First-principles data

PET-OMat-S (machine-learned potential) run on GeSi2O6 in C222 finished: unit cell volume (Z = 2) = 268.0 Å³
HSE06+D3 run on orthorhombic PNF2 in Cmc2_1, #36 finished: volume of the conventional unit cell (16 atoms) = 224.0 Å³, volume per atom = 14.00 Å³
rVV10+U run on tetragonal Cu2MoTe4 in I-42m, #121 finished: cell volume V (14 atoms) = 402.9 Å³
r2SCAN run on rhombohedral GaAlO3 in R32, #155 finished: volume of the conventional unit cell (hexagonal axes) = 272.8 Å³, number of formula units Z = 6
r2SCAN run on CoNi3GeSi3 in Pm finished: unit-cell volume = 96.98 Å³, number of formula units Z = 1, volume per atom = 12.12 Å³
PBEsol run on monoclinic PbSn2Te2Se in C2, #5 finished: volume of the conventional unit cell = 724.7 Å³, number of atoms in the cell = 24
r2SCAN run on Pr3Ga5O12 garnet finished: unit cell volume = 1995 Å³, number of formula units Z = 8
PET-MAD-S 1.6 (machine-learned potential) run on trigonal Zr6Pb2O in P-3m1, #164 finished: unit-cell volume = 184.7 Å³, number of atoms in the cell = 9
B3LYP run on paraelectric LiNbO3 in R-3c finished: unit cell volume (hexagonal axes, 30 atoms) = 322.2 Å³, volume per atom = 10.74 Å³
r2SCAN run on cubic NiAs2 finished: unit cell volume = 190.1 Å³, number of atoms in the cell = 12
r2SCAN+U run on orthorhombic AgCr2O7 in Cmcm, #63 finished: volume of the unit cell = 690.4 Å³, number of formula units Z = 4
r2SCAN+SOC run on orthorhombic WMoC2 in Pmm2, #25 finished: cell volume = 41.49 Å³, number of atoms in the cell = 4
BEEF-vdW run on BiIn2LaTe6 in Cm finished: unit cell volume = 750.7 Å³, number of atoms in the cell = 20, volume per atom = 37.54 Å³
r2SCAN run on K2LiCaAu in P4/nmm finished: unit cell volume = 1233 Å³, number of formula units Z = 6, volume per atom = 41.11 Å³
r2SCAN run on rhombohedral Sc5N4 in R-3m, #166 finished: volume of the unit cell (hexagonal axes, 27 atoms) = 348.8 Å³, volume per atom = 12.92 Å³
SevenNet-0 (machine-learned potential) run on MgCdZn6O8 in Pm finished: unit cell volume = 206.6 Å³, number of formula units Z = 1, volume per atom = 12.91 Å³